DFT results

Crystal; Space group; Method; Absolute value of eQV_zz/h at the zirconium nucleus [MHz]; Highest zero-field quadrupole resonance frequency of the Zr nuclei [MHz]
La2ZrPt4Ge3; P-4m2; r²SCAN; 27.5; 8.25